Simulation summary

CaNiPd3O8 (R-3m, No. 166) by r²SCAN+U => maximum spin moment within an atomic sphere 1.72 μ_B